We ran PBEsol on Co4AlIn2Ge (Pmmm) and found that its unit-cell volume (8 atoms) is 105.4 Å³. When orthorhombic Cu1 Ga1 Mn1 O4 (Imma, no. 74) is calculated with r²SCAN+rVV10, the unit-cell volume (Z = 4) is 282.5 Å³ and the volume per atom is 10.09 Å³. When tetragonal Lu1 Ni1 O4 Sc1 (I4mm, no. 107) is calculated with PBEsol, the unit-cell volume is 149.3 Å³ and the number of formula units Z is 2. We ran r²SCAN on Cd2OSe (Cmc21) and found that its unit-cell volume is 325.4 Å³ and its number of atoms in the cell is 16. When orthorhombic O1 Pb1 (Pmn2$_1$, no. 31) is calculated with r²SCAN+rVV10, the unit-cell volume (4 atoms) is 75.20 Å³. When tetragonal Ag1 Al2 Cu1 S4 (I$\bar{4}$2m, no. 121) is calculated with PBEsol+D3(BJ), the unit-cell volume (Z = 2) is 301.9 Å³ and the volume per atom is 18.87 Å³. We ran r²SCAN on hexagonal Ir1 Mo2 (P$\bar{6}$m2, no. 187) and found that its unit-cell volume is 90.90 Å³, its number of atoms in the cell is 6 and its volume per atom is 15.15 Å³. When tetragonal Au4 Sc1 Zr3 (I4mm, no. 107) is calculated with r²SCAN, the unit-cell volume is 318.1 Å³ and the number of formula units Z is 2. When orthorhombic Ga1 Ni2 Sb1 (Pmn2$_1$, no. 31) is calculated with PBEsol, the unit-cell volume is 118.0 Å³, the number of atoms in the cell is 8 and the volume per atom is 14.75 Å³. When monoclinic Bi1 Pd8 Zn2 (C2/m, no. 12) is calculated with PBEsol, the unit-cell volume is 333.1 Å³, the number of formula units Z is 2 and the volume per atom is 15.14 Å³. We ran r²SCAN+rVV10 on cubic Cd3 Mg1 S4 (P$\bar{4}$3m, no. 215) and found that its unit-cell volume is 194.5 Å³ and its number of formula units Z is 1. When tetragonal Ca1 Li2 O4 Ti1 (I$\bar{4}$2m, no. 121) is calculated with r²SCAN, the unit-cell volume (16 atoms) is 177.6 Å³ and the volume per atom is 11.10 Å³. We ran r²SCAN on NiAs-type NiTe and found that its unit-cell volume is 74.28 Å³, its number of formula units Z is 2 and its volume per atom is 18.57 Å³. When CdSnTe3 (R3m) is calculated with PET-OMat-S (machine-learned potential), the unit-cell volume (hexagonal axes) is 461.8 Å³ and the number of atoms in the cell is 15. When cubic Ag1 Fr2 I6 Lu1 (Fm$\bar{3}$m, no. 225) is calculated with OFR2, the unit-cell volume is 1655 Å³ and the number of atoms in the cell is 40. We ran PBE on Mo (Im-3m) and found that its unit-cell volume is 31.58 Å³ and its number of atoms in the cell is 2. We ran MACE-MPA-0+D3(BJ) (machine-learned potential) on polar orthorhombic ZrO$_2$ and found that its unit-cell volume (Z = 4) is 139.4 Å³. When In3GaTe3S (P1) is calculated with PBEsol, the unit-cell volume is 209.1 Å³, the number of atoms in the cell is 8 and the volume per atom is 26.13 Å³. We ran r²SCAN+U+rVV10 on ilmenite-type TiSnO3 (R-3) and found that its unit-cell volume (hexagonal axes, 30 atoms) is 457.2 Å³ and its volume per atom is 15.24 Å³. When chalcopyrite-type CuPN$_2$ is calculated with r²SCAN, the unit-cell volume is 152.6 Å³ and the number of formula units Z is 4. We ran PET-OMat-S (machine-learned potential) on Pb2FeNbO6 (P4/mmm) and found that its unit-cell volume (10 atoms) is 133.2 Å³ and its volume per atom is 13.32 Å³. When orthorhombic Ba3 Ga8 (Immm, no. 71) is calculated with r²SCAN, the unit-cell volume (22 atoms) is 568.3 Å³. When orthorhombic Cu3 W1 (Pmm2, no. 25) is calculated with BEEF-vdW, the unit-cell volume is 53.73 Å³ and the number of atoms in the cell is 4. When zircon-type LuVO$_4$ (I4$_1$/amd, no. 141) is calculated with r²SCAN+D4, the unit-cell volume is 303.8 Å³ and the number of atoms in the cell is 24.